Computed values

DFT-PBEsol run on Ba2GdInSe5 (space group Cmc21) finished: conventional cell volume = 1046 Å³, number of atoms in the cell = 36, volume per atom = 29.06 Å³
r2SCANh run on BaAl4S7 (space group Fmm2) finished: conventional cell volume = 1094 Å³, number of formula units Z = 4
DFT-PBEsol run on Ca3BC2 (space group P42/mnm) finished: conventional cell volume (12 atoms) = 201.4 Å³
PET-MAD-S 1.6 (machine-learned potential) run on ordered Ge0.875Si0.125 (space group P3m1) finished: conventional cell volume (16 atoms) = 360.9 Å³
rigid-ion Morse (force field) run on tetragonal BaTiO3 (space group P4mm) (remark: doubtful) finished: conventional cell volume (Z = 1) = 64.13 Å³
SevenNet-0 (machine-learned potential) run on CoFe8Pt3 (space group P2/m) finished: conventional cell volume = 155.4 Å³, number of atoms in the cell = 12
DFT-r2SCAN run on MgPdSn (space group R-3m) finished: conventional cell volume (hexagonal axes) = 369.5 Å³, number of formula units Z = 6
r2SCAN+rVV10 run on K4TiSe4 (space group Pnma) finished: conventional cell volume = 1161 Å³, number of formula units Z = 4
DFT-r2SCAN run on Sc2HfNi4Ge2Si2 (space group Immm) finished: conventional cell volume = 314.8 Å³, number of formula units Z = 2, volume per atom = 14.31 Å³
rev-vdW-DF2 run on Hf2CN (space group P4/mmm) finished: conventional cell volume = 47.75 Å³, number of atoms in the cell = 4
DFT-r2SCAN run on TiHf2O6 (space group C222) finished: conventional cell volume (18 atoms) = 410.8 Å³
DFT-r2SCAN run on KMgSb (space group P4/nmm) finished: conventional cell volume (6 atoms) = 191.5 Å³
rev-vdW-DF2 run on Cu3PS4 (copper(I) tetrathiophosphate) (space group Pmn21) finished: conventional cell volume (16 atoms) = 277.6 Å³
r2SCAN+rVV10 run on Ti4NbTe8 (space group C2/m) finished: conventional cell volume = 678.3 Å³, number of atoms in the cell = 26
SevenNet-0 (machine-learned potential) run on ordered In0.5Ga2.5P2 (space group R3m) finished: conventional cell volume (hexagonal axes, 30 atoms) = 665.8 Å³, volume per atom = 22.19 Å³
r2SCAN+rVV10 run on GaSn2Bi (space group P4/mmm) finished: conventional cell volume = 105.2 Å³, number of atoms in the cell = 4, volume per atom = 26.29 Å³
revTPSS run on PbTiO2Se (space group Pmm2) finished: conventional cell volume = 88.34 Å³, number of formula units Z = 1
PET-OMat-S (machine-learned potential) run on SiSn (space group I-4m2) finished: conventional cell volume = 87.87 Å³, number of formula units Z = 2
DFT-r2SCAN run on ordered BaZn0.75Hg0.25As (space group P1) finished: conventional cell volume = 350.6 Å³, number of atoms in the cell = 12
DFT-PBEsol run on Sr2HfNbO6 (space group P4/mmm) finished: conventional cell volume (Z = 1) = 133.6 Å³
SevenNet-0 (machine-learned potential) run on AuSnAs (space group C2) (remark: doubtful: it relaxed to a cell whose proportions differ from the given one's by over 8%) finished: conventional cell volume (12 atoms) = 338.8 Å³
r2SCAN+D4 run on (P3N3Br6)(Br2) (space group P1) finished: conventional cell volume = 415.5 Å³, number of atoms in the cell = 14, volume per atom = 29.68 Å³
DFT-PBEsol run on ordered NaAl0.5Ga0.5S2 (space group I-4) finished: conventional cell volume (16 atoms) = 357.8 Å³
DFT-r2SCAN run on Ag2ScRuO5 (space group C2/m) finished: conventional cell volume (Z = 8) = 918.0 Å³